[r²SCAN+rVV10 shifted to the HSE06 gap] C18H18Br2N2 [#14]: refractive index at 589 nm for light polarized along b = 1.64, principal refractive index at 589 nm (axis inclined 17° to c) = 1.75, refractive index at 589 nm for light polarized at 26° to a = 2.14
[r²SCAN+rVV10 shifted to the HSE06 gap] C2H6CsF2Ga [#15]: refractive index at 589 nm for light polarized at 32° to a = 1.53, refractive index at 589 nm for light polarized along b = 1.54, principal refractive index at 589 nm (axis inclined 54° to c) = 1.58
[r²SCAN+U shifted to the HSE06 gap] MnFe3Nb8O24 [#1]: refractive index at 589 nm for light polarized along b = 2.35, refractive index at 589 nm nearly parallel to a* = 2.46, principal refractive index at 589 nm (axis inclined 5° to c) = 2.49
[r²SCAN shifted to the HSE06 gap] LaCu(SO4)2 [P-3m1]: ordinary refractive index at 589 nm = 1.68, nc(589 nm) = 1.72
[r²SCAN+rVV10 shifted to the HSE06 gap] InNbOCl4 [#5]: index of refraction for 589 nm light polarized perpendicular to the bc-plane = 2.30, refractive index at 589 nm for light polarized along b = 2.64, nc(589 nm) = 3.58
[r²SCAN shifted to the HSE06 gap] BaLaCdTaO6 [#8]: refractive index at 589 nm for light polarized along b = 2.08, refractive index at 589 nm nearly parallel to a* = 2.10, principal refractive index at 589 nm (axis inclined 7° to c) = 2.11
[r²SCAN shifted to the HSE06 gap with spin–orbit coupling] BiAlSCl4 [#82]: ordinary refractive index at 589 nm = 2.18, nc(589 nm) = 2.21
[r²SCAN+U shifted to the HSE06 gap] GaHfMoO6 [#102]: ordinary refractive index at 589 nm = 2.47, nc(589 nm) = 2.52
[r²SCAN shifted to the HSE06 gap] BaSi2O2N2 [#60]: refractive index na at 589 nm = 1.87, refractive index at 589 nm for light polarized along b = 1.87, nc(589 nm) = 1.90
[r²SCAN+rVV10 shifted to the HSE06 gap] Cs2YScTe4 [P2/m]: n(589 nm, E ⊥ ab) = 2.73, refractive index at 589 nm for light polarized along b = 3.06, refractive index na at 589 nm = 3.06
[r²SCAN shifted to the HSE06 gap] BaSr(SO4)2 [#164]: ordinary refractive index at 589 nm = 1.56, nc(589 nm) = 1.58
[r²SCAN+rVV10 shifted to the HSE06 gap] Fr3TcO3 [P21/m]: principal refractive index at 589 nm (axis inclined 25° to c) = 2.04, refractive index at 589 nm for light polarized at 36° to a = 2.07, refractive index at 589 nm for light polarized along b = 2.30
[r²SCAN shifted to the HSE06 gap with spin–orbit coupling] BiB2O4(OH) [P31]: ordinary refractive index at 589 nm = 2.03, nc(589 nm) = 2.04
[r²SCAN+rVV10 shifted to the HSE06 gap] orthorhombic SiP [#36]: refractive index na at 589 nm = 3.39, refractive index at 589 nm for light polarized along b = 3.32, nc(589 nm) = 3.16
[r²SCAN+U shifted to the HSE06 gap] Sr2FeTeO6 [#2]: refractive index na at 589 nm = 2.02, principal refractive index at 589 nm (axis inclined 43° to c) = 2.02, 589 nm refractive index along an indicatrix axis inclined at 59° to b = 2.03
[r²SCAN shifted to the HSE06 gap] AgScGeS3 [#63]: refractive index na at 589 nm = 3.57, refractive index at 589 nm for light polarized along b = 4.06, nc(589 nm) = 3.71